Calculations on ZnGa2GeN4 (space group #121) with r²SCAN+rVV10 yield a unit cell volume (16 atoms) of 180.3 Å³. With GGA-PBEsol, we obtain for LaCo2Ga (space group #166) a cell volume (hexagonal axes) of 213.4 Å³ and a number of formula units Z of 3. Calculations on AsSeCl (space group #186) with rev-vdW-DF2 yield a unit cell volume (6 atoms) of 145.5 Å³ and a volume per atom of 24.25 Å³. With GGA-PBEsol, we obtain for pyrite palladium diselenide a volume of the unit cell (Z = 4) of 232.9 Å³ and a volume per atom of 19.41 Å³. With r²SCAN, we obtain for LaIrSe (space group #129) a conventional cell volume (Z = 2) of 144.5 Å³. With r²SCAN, we obtain for SrIn12O19 (space group P63/mmc) a volume of the unit cell of 873.0 Å³ and a number of formula units Z of 2. Calculations on sodium beryllium phosphate (NaBePO4) (space group #82) with r²SCAN yield a unit-cell volume (14 atoms) of 155.4 Å³. With rVV10, we obtain for AgHS (space group #39) a cell volume of 226.0 Å³ and a number of atoms in the cell of 12. With PBE+D3(BJ), we obtain for Tl2SbBi (space group #123) a unit cell volume of 118.2 Å³ and a number of formula units Z of 1. With LDA, we obtain for 1T-niobium(IV) telluride (space group #164) a unit cell volume (3 atoms) of 76.24 Å³. With r²SCAN, we obtain for Ca2Ir2Si (space group C2/c) a volume of the unit cell of 403.6 Å³ and a number of atoms in the cell of 20. With PET-OMat-S (machine-learned potential), we obtain for Ba4Zn6TlGaSn8 (space group #121) a volume of the conventional unit cell of 1102 Å³ and a number of atoms in the cell of 40. With HSE, we obtain for Ba3Ti2O7 (space group #139) a cell volume of 339.0 Å³, a number of atoms in the cell of 24 and a volume per atom of 14.13 Å³. With GGA-PBEsol, we obtain for LiGeP (space group #156) a unit-cell volume (Z = 1) of 55.84 Å³. With r²SCAN+rVV10, we obtain for C18H22MgO14 (space group P-1) a unit cell volume of 478.5 Å³ and a number of formula units Z of 1. Calculations on IrPTe (space group #31) with r²SCAN yield a volume of the unit cell (6 atoms) of 115.6 Å³. With r²SCAN+D4, we obtain for strontium gallate (SrGa2O4) (space group #14) a volume of the conventional unit cell (56 atoms) of 795.2 Å³. With N12-SX, we obtain for Y2CuPt (space group #225) a unit cell volume (16 atoms) of 337.5 Å³. Calculations on W6RhNi (space group #200) with MACE-MPA-0 (machine-learned potential) yield a cell volume V (8 atoms) of 119.9 Å³. With BEEF-vdW, we obtain for Cu4AlTe5 (space group I-4) a cell volume V (Z = 2) of 546.8 Å³. With HSEsol, we obtain for TiIrPt2 (space group #123) a volume of the conventional unit cell (Z = 1) of 57.04 Å³. Calculations on Ca3Cd2 (space group P-3m1) with PET-MAD-S 1.6 (machine-learned potential) yield a unit-cell volume of 163.5 Å³ and a number of formula units Z of 1. Calculations on TiSn2Si3O12 (space group #3) with r²SCAN+rVV10 yield a unit-cell volume (18 atoms) of 258.1 Å³. Calculations on Mg6O5Se (space group #12) with r²SCAN yield a volume of the conventional unit cell of 267.3 Å³, a number of atoms in the cell of 24 and a volume per atom of 11.14 Å³.